First-principles data

Crystal, Symmetry, Case, Functional, Remark, Result
Tl2MnTeO6, "P-31c, trigonal", -, r²SCAN+U+rVV10, -, mean atomic spin moment of manganese including its induced spin density 3 μB
La4CuIn3, "Pmm2, orthorhombic", +0.5% axial strain in the [010] direction, PET-OMat-S (machine-learned potential), -, lowest q = 0 optical phonon frequency ν_opt (minus sign if imaginary) 22.02 cm^-1
Sc3RuC4, Immm, -, r2SCAN meta-GGA, -, incompressibility 193 GPa
beta-mercuric peroxide, -, -, r²SCAN+rVV10, -, shear elastic modulus 12.9 GPa; Young's modulus 36.4 GPa; negative ratio of transverse to axial strain 0.41; ρ_calc 8.86 g/cm3; bulk modulus of elasticity 46.3 GPa; universal elastic anisotropy (AU) 7.9
tetragonal strontium titanium oxide, -, "(110) biaxial strain, ε = -0.75%", SevenNet-l3i5+D3(BJ) (machine-learned potential), -, strain energy per atom 1.515 meV atom⁻¹; mean in-plane normal stress in the tension-positive convention -2.735 GPa
W2OF8, "P1, triclinic", -, r²SCAN+U+rVV10 and HSE06, signs depend on the cell's orientation, piezo constant e31 0.09 C/m²; piezo constant e32 -0.11 C/m²; piezo constant e33 0.00 C/m²; piezo constant e34 -0.02 C/m²; piezo constant e35 0.03 C/m²; piezo constant e36 0.06 C/m²
K3LuAs2, Ibam, -, r²SCAN+rVV10, -, lutetium electric field gradient (Vzz) -12.8 ×10²¹ V/m²; Lu-site field-gradient asymmetry parameter 0.16; Lu NQCC (absolute value) 1083 MHz; maximum lutetium nuclear quadrupole resonance (NQR) frequency 232 MHz; arsenic electric field gradient (Vzz) 4.92 ×10²¹ V/m²; As-site field-gradient asymmetry parameter 0.00
MgScMoO4, Imma, at 600 K, r²SCAN+U, -, lattice thermal conductivity along the a axis within a single 100 nm grain 7.8 W m-1 K-1; b-axis lattice thermal conductivity of a single 100 nm grain 7.4 W m-1 K-1; lattice contribution to the thermal conductivity along c within one grain of size 100 nm 7.5 W m-1 K-1
BaSrAg2P2, "P-3m1, trigonal", "(0001) facet, terminated by a half-occupied layer of Ba over AgP", r²SCAN+rVV10, "The ionisation energy lies outside the usual range, so it may be wrong", isotropic surface stress f (tensile positive) 0.7 N/m
La2Y3Ga4, "P2_1/c, monoclinic", -, r2SCAN meta-GGA, -, mean Bader basin volume V_Bader of La 26.3 Å3; mean Bader basin volume V_Bader of Y 18.4 Å3; mean Bader basin volume V_Bader of Ga 33.3 Å3
K3BiO, "P2_1/m, monoclinic", -, HSE06 hybrid DFT, -, calculated bandgap energy 1.3 eV
Pd2B(110)/SrMg2N2(0001), -, -, r²SCAN+rVV10, -, closest atomic contact across the interface 2.15 Å; interface dipole 1.19 eV